With r²SCAN+D3(BJ), we obtain for orthorhombic Zr3SnO8 (Immm, #71) a unit-cell volume (24 atoms) of 302.7 Å³.
With LDA, we obtain for tetragonal Zn3Al (I4/mmm, #139) a unit-cell volume (Z = 2) of 114.2 Å³.
With SevenNet-0 (machine-learned potential), we obtain for rocksalt NaBr (Fm-3m, #225) a unit cell volume of 219.5 Å³, a number of atoms in the cell of 8 and a volume per atom of 27.44 Å³.
Calculations on hexagonal PbSe (P6_3mc, #186) with rVV10 yield a volume of the unit cell (Z = 4) of 263.2 Å³ and a volume per atom of 32.90 Å³.
With PBEsol, we obtain for monoclinic ordered Zr0.5Ti0.5Si (P2_1/m, #11) a unit cell volume (8 atoms) of 127.8 Å³ and a volume per atom of 15.98 Å³.
Calculations on orthorhombic HfV3N4 (Cmmm, #65) with PBEsol yield a cell volume (Z = 2) of 148.0 Å³.
Calculations on trigonal La5Nd3O12 (P3m1, #156) with HSE06 yield a unit cell volume (20 atoms) of 319.8 Å³.
With optPBE-vdW, we obtain for tetragonal NaMg4PAs2 (P4/mmm, #123) a conventional cell volume (8 atoms) of 190.7 Å³.